ScGaN2 in P3m1 by SevenNet-0 (machine-learned potential) => unit cell volume 53.04 Å³, number of atoms in the cell 4
Tc23Ni6Pd15 in Pm, monoclinic by DFT (r2SCAN) => unit cell volume (44 atoms) 609.4 Å³, volume per atom 13.85 Å³
DyRuSi in Pnma, orthorhombic by DFT-PBE => unit cell volume 215.5 Å³, number of formula units Z 4
NaZn2Al4 in Cmmm by DFT (r2SCAN) => unit cell volume 253.4 Å³, number of formula units Z 2, volume per atom 18.10 Å³
Li2VNbO6 in R-3, rhombohedral by DFT-PBE => unit cell volume (hexagonal axes) 302.9 Å³, number of atoms in the cell 30
NiCo2S2 in C2 by DFT (r2SCAN) => unit cell volume 132.3 Å³, number of atoms in the cell 10, volume per atom 13.23 Å³
Y3Ni2ZnAl3 in P-62m, hexagonal by DFT (r2SCAN) => unit cell volume (9 atoms) 168.2 Å³
SrCuSi in P-6m2, hexagonal by DFT (r2SCAN) => unit cell volume (Z = 1) 67.74 Å³, volume per atom 22.58 Å³